We ran r2SCAN on bismuth dioxide (BiO₂) [Pmc2₁] and found that its largest energy harvesting figure of merit e31,f²/ε is 0.8 GPa.